## In6WO12 (R-3)
DFT-r2SCAN results
unit-cell volume (hexagonal axes): 706.7 Å³
number of atoms in the cell: 57
volume per atom: 12.40 Å³

## orthorhombic K2SrCdBi2 (Pmc21)
r2SCAN+rVV10 results
unit-cell volume (Z = 2): 418.7 Å³

## monoclinic Mg3SnGe5P6 (Cm)
DFT-r2SCAN results
conventional cell volume: 579.8 Å³
number of formula units Z: 2

## orthorhombic aluminum selenide (Imm2)
PET-MAD-S 1.6 (machine-learned potential) results
volume of the unit cell (10 atoms): 252.9 Å³
volume per atom: 25.29 Å³

## ScMn2Pt3 (C2/m)
DFT-r2SCAN results
unit cell volume: 380.6 Å³
number of atoms in the cell: 24

## C6H14N2Te10 (P-1)
HSE06+D3(BJ) results
cell volume: 531.7 Å³
number of atoms in the cell: 32
volume per atom: 16.62 Å³

## tetragonal VCuAl (P4/nmm)
PET-OMAD-S (machine-learned potential) results
unit cell volume (6 atoms): 78.62 Å³
volume per atom: 13.10 Å³

## eta-Ti3N2
r2SCAN+rVV10 results
volume of the conventional unit cell (hexagonal axes): 166.2 Å³
number of atoms in the cell: 15

## tetragonal Ta4Fe2NiPdSn4 (I-4)
MACE-MPA-0 (machine-learned potential) results
cell volume: 435.2 Å³
number of atoms in the cell: 24

## trigonal PtZr2S3Se3 (P3m1)
rVV10 results
unit cell volume (Z = 1): 209.6 Å³

## triclinic LaSeO3F (P-1)
SevenNet-0 (machine-learned potential) results
cell volume V (Z = 2): 238.9 Å³
volume per atom: 19.91 Å³

## trigonal Ga2InB3Sb6 (P3m1)
rev-vdW-DF2 results
volume of the unit cell (12 atoms): 263.1 Å³
volume per atom: 21.93 Å³

## cubic In3GaBi4 (P-43m)
WC results
unit cell volume (8 atoms): 295.3 Å³

## rhombohedral Sr2OS (R-3m)
PBE+D3(BJ) results
unit-cell volume (hexagonal axes): 260.5 Å³
number of atoms in the cell: 12

## cubic ScBe2 (Fd-3m)
DFT-PBE results
unit cell volume (Z = 8): 308.9 Å³

## tetragonal MnNi9Al2 (P4/mmm)
DFT-r2SCAN results
unit cell volume: 132.5 Å³
number of atoms in the cell: 12

## VFe5C2 (P21)
DFT-r2SCAN results
remark: doubtful
unit cell volume: 158.4 Å³
number of formula units Z: 2

## tetragonal Y2VCrO6 (P4/mmm)
SevenNet-0 (machine-learned potential) results
unit cell volume (Z = 1): 116.9 Å³

## orthorhombic Cr4CN3 (Cmmm)
MACE-MPA-0 (machine-learned potential) results
remark: not the ground state
unit cell volume: 131.6 Å³
number of atoms in the cell: 16
volume per atom: 8.228 Å³

## Cs2CrSe3 (Cmcm)
r2SCAN+rVV10 results
unit cell volume (Z = 4): 794.2 Å³

## cubic CrAg3 (Pm-3m)
r2SCAN+rVV10 results
volume of the conventional unit cell: 67.74 Å³
number of atoms in the cell: 4
volume per atom: 16.93 Å³

## cubic PdTl2Cl6 (Fm-3m)
DFT-r2SCAN results
cell volume V: 939.7 Å³
number of formula units Z: 4

## hexagonal Sc2InGaO6 (P-6m2)
DFT-PBEsol results
unit cell volume: 118.9 Å³
number of formula units Z: 1

## orthorhombic Er3Fe4Ge4 (Immm)
DFT-r2SCAN results
cell volume: 379.7 Å³
number of formula units Z: 2
volume per atom: 17.26 Å³